AgIrS2 (P63/mmc), 193Ir Mössbauer spectrum; r²SCAN; iridium isomer shift referenced to metallic iridium: -0.47 mm/s